Simulation summary

formula & symmetry & theory & result \\
\hline
monoclinic Al5P2AsSb2 & Cc & PET-OMAD-S (machine-learned potential) & unit-cell volume 960.1 Å³; number of atoms in the cell 40 \\
PdNiSn2 & P-3m1 & PBEsol & cell volume V (4 atoms) 72.88 Å³; volume per atom 18.22 Å³ \\
monoclinic Nb2Te & C2/m & r2SCAN+rVV10 & unit cell volume (24 atoms) 500.4 Å³; volume per atom 20.85 Å³ \\
Fe3S4 & P63/m & PBEsol & unit cell volume (14 atoms) 206.7 Å³ \\
hexagonal ZrOsGe & P-62m & r2SCAN & conventional cell volume (9 atoms) 149.6 Å³ \\
tetragonal ScRu4B4 & I41/acd & r2SCAN & unit cell volume (72 atoms) 804.2 Å³ \\
hexagonal ordered Si0.5Ge0.5 & P63/mmc & r2SCAN & cell volume 71.20 Å³; number of atoms in the cell 4 \\
Nb3Fe2Pd & P4/mmm & PBEsol & unit cell volume (Z = 1) 86.85 Å³ \\
KRb3Pt2H4 & P-4m2 & r2SCAN & cell volume (10 atoms) 260.5 Å³ \\
tetragonal Ba2Cu2CdS4 & P-4m2 & r2SCAN & conventional cell volume (Z = 1) 200.9 Å³ \\
BN & P63/mmc & MACE-MPA-0 (machine-learned potential) & unit cell volume (4 atoms) 21.48 Å³ \\
orthorhombic K2NaLiI4 & Imma & r2SCAN+rVV10 & unit cell volume 1154 Å³; number of formula units Z 4; volume per atom 36.05 Å³ \\
tetragonal La3Co4Si2B2Br & P4/mmm & r2SCAN & unit cell volume (Z = 1) 206.0 Å³ \\
tetragonal Sr2ScNbO6 & P4/mmm & PBE & unit cell volume 136.7 Å³; number of formula units Z 1 \\
Ag & Fm-3m & PBE & conventional cell volume 71.40 Å³; number of atoms in the cell 4 \\
orthorhombic Nb2Au & Fmmm & HSE06 & unit cell volume (Z = 4) 209.3 Å³; volume per atom 17.44 Å³ \\
tetragonal Na4OI2 & I4/mmm & r2SCAN+rVV10 & unit cell volume 335.2 Å³; number of formula units Z 2 \\
orthorhombic C4H12Si & Pnma & PET-OMat-S+D3(BJ) (machine-learned potential) & unit cell volume 627.8 Å³; number of formula units Z 4 \\
monoclinic K3SrF5 & P21/c & r2SCAN & cell volume V (Z = 8) 1297 Å³ \\
rhombohedral TiVO3 & R3c & r2SCAN+U & volume of the conventional unit cell (hexagonal axes, Z = 6) 312.0 Å³; volume per atom 10.40 Å³ \\
orthorhombic SnGeSiN4 & I212121 & PET-OMAD-S (machine-learned potential) & conventional cell volume 331.4 Å³; number of atoms in the cell 28 \\
cubic TaRuCoNi & F-43m & PET-OMat-S (machine-learned potential) & unit cell volume (Z = 4) 218.3 Å³; volume per atom 13.65 Å³ \\
orthorhombic YMnInO5 & Pbam & r2SCAN+U & unit cell volume (32 atoms) 381.4 Å³ \\
cubic Sc3AlO6 & Ia-3 & HSE06 & cell volume 883.2 Å³; number of formula units Z 8 \\
monoclinic Mg2ZnHgSSe3 & Pm & HSE06 & unit-cell volume (8 atoms) 202.4 Å³ \\
NbMo3O11 & P21/c & r2SCAN+rVV10 & cell volume V 883.2 Å³; number of formula units Z 4 \\
trigonal Ti3VC2Ga2 & P3m1 & MS1 & unit cell volume (8 atoms) 104.8 Å³ \\
cubic SiBr4 & I-43m & PET-MAD-S 1.6+D3(BJ) (machine-learned potential) & conventional cell volume (Z = 2) 381.1 Å³ \\
hexagonal Be5Zr & P6/mmm & r2SCAN & volume of the unit cell 62.40 Å³; number of atoms in the cell 6 \\
AgTi2VSe6 & P-31m & r2SCAN+rVV10 & volume of the conventional unit cell (Z = 1) 216.4 Å³ \\
chalcopyrite LiInS2 & I-42d & PET-OMAD-S (machine-learned potential) & volume of the conventional unit cell 358.4 Å³; number of atoms in the cell 16 \\
orthorhombic Zr3Ir2PdZnGa2 & Amm2 & r2SCAN & unit cell volume 308.5 Å³; number of atoms in the cell 18 \\